Calculated properties

According to r2SCAN+U linear response, CoLa$_2$NiO$_6$ [P2$_1$/c] (transition: Curie) has a MFA Curie temperature from linear-response J$_{ij}$ of 606 K, a Weiss constant θ from linear-response J$_{ij}$ of 593 K, an energy width of the spin-wave dispersion from a linear-response (LR) calculation of 454 meV and a linear-response spin-wave stiffness constant of 421 meV Å².